First-principles data

Formula  Symmetry  Case  Functional  Remark  Result
SrLa2ZrO6  R3  -  r²SCAN  signs depend on the cell's orientation  linear EO (Pockels) coefficient r13 -3.03 pm/V; linear EO (Pockels) coefficient r11 -2.12 pm/V; linear EO (Pockels) coefficient r51 -1.14 pm/V; linear EO (Pockels) coefficient r22 -0.69 pm/V; linear EO (Pockels) coefficient r33 -0.20 pm/V; linear EO (Pockels) coefficient r41 -0.01 pm/V
ZrZn2Ge  P4/mmm  -  HSE06  -  density of states within about 0.2 eV of the Fermi energy 0.255 states/eV per atom; Fermi-surface average of v_F 8.308 10⁵ m/s; isotropic shear modulus μ (Hill approximation) 64.07 GPa; E_Hill 160.4 GPa; C11 205.7 GPa; C12 76.59 GPa
La2YZrO  P4/mmm, no. 123  -  r2SCAN+rVV10  -  magnetic moment 0.00 μB/atom
Ag6(AsF6)F6  R-3, no. 148  -  r²SCAN  may be too low, without LO-TO splitting  maximum phonon wavenumber 657 cm⁻¹
Ga3Al19In2Sb24  P31m  close pair  HSE06  -  length of lattice vector a 7.565 Å; c 28.78 Å; shortest In–In distance 4.368 Å
In2Te2Se  I41md, no. 109  -  r2SCAN+rVV10 and r2SCAN  -  frequency of the most intense Raman mode 137 cm⁻¹; Raman peak area percent (strongest line) 43; scattering efficiency of the most intense Raman band 4300 ×10⁻⁹ per cm per sr; combined scattering efficiency of all Raman-active modes 10000 ×10⁻⁹ per cm per sr; average ion-clamped dielectric constant 6.02
alpha-GeSe  Pnma  (201) surface  r2SCAN+rVV10  -  E_surf 0.34 J/m²
RbTaTeO6  Imma, no. 74  -  r²SCAN  -  electron effective mass m_n* (density of states) 0.70 m_0; conduction band effective density of states N_c at 300 K 1.5e+19 cm^-3; energy distance from the lowest conduction band to the next 1.69 eV; m_h 2.4 m_0; valence band DOS mass 5.8 m_0; hole effective density of states (Nv) at 300 K 3.5e+20 cm^-3